Within r2SCAN, KNa3FeH6 (R-3m, no. 166) is found to have a unit cell volume (hexagonal axes, Z = 3) of 468.3 Å³.

MgZnO2 (Pna21) was studied in HSE06, where its unit cell volume equals 189.9 Å³, its number of atoms in the cell equals 16 and its volume per atom equals 11.87 Å³.

Within PBEsol, YFeC2 (Cc, no. 9) is found to have a volume of the conventional unit cell of 187.7 Å³ and a number of formula units Z of 4.

CaPb4Te4Se (I4/m) was studied in PBEsol, where its volume of the conventional unit cell (20 atoms) equals 642.4 Å³.

FeRe2O8 (C2/m, no. 12) was studied in r2SCAN+rVV10, where its volume of the conventional unit cell (22 atoms) equals 326.9 Å³ and its volume per atom equals 14.86 Å³.

Within PBEsol, Ca2Co4B4ON (Cmmm, no. 65) is found to have a cell volume V (Z = 2) of 242.5 Å³ and a volume per atom of 10.10 Å³.

Ca2AuSb (I4/mmm, no. 139) was studied in r2SCAN+D3(BJ)-ATM, where its volume of the unit cell equals 206.1 Å³ and its number of atoms in the cell equals 8.

Sm2RhSi (Amm2, no. 38) was studied in r2SCAN, where its cell volume equals 184.1 Å³, its number of atoms in the cell equals 8 and its volume per atom equals 23.01 Å³.

Within r2SCAN, Ta5Pd (C2/m, no. 12) is found to have a unit cell volume (12 atoms) of 209.8 Å³ and a volume per atom of 17.49 Å³.

MnV2Se3 (P63/mcm, no. 193) was studied in r2SCAN, where its unit cell volume equals 227.4 Å³ and its number of atoms in the cell equals 12.

Within PET-OMat-S (machine-learned potential), ordered Sc0.5In0.5N (R-3m, no. 166) is found to have a unit-cell volume (hexagonal axes, 12 atoms) of 147.3 Å³ and a volume per atom of 12.28 Å³.

UCuGa (P63/mmc, no. 194) was studied in TM, where its volume of the conventional unit cell equals 100.7 Å³ and its number of atoms in the cell equals 6.

Within r2SCAN+rVV10, C20H12B2Br2 (P21/c, no. 14) is found to have a cell volume of 769.0 Å³ and a number of atoms in the cell of 72.

Pb3STe2 (Fmmm, no. 69) was studied in PBEsol, where its unit-cell volume equals 742.8 Å³ and its number of formula units Z equals 4.

LiHg2AlPo4 (I-4, no. 82) was studied in r2SCAN, where its volume of the conventional unit cell equals 570.2 Å³ and its number of atoms in the cell equals 16.

Within optPBE-vdW, CaAg2Se4 (I41/a, no. 88) is found to have a cell volume V of 715.5 Å³ and a number of formula units Z of 4.